Computed values

1. NbSnGaO6 (space group Pna21, no. 33): DFT-HSE06 volume 11.0 Å³/atom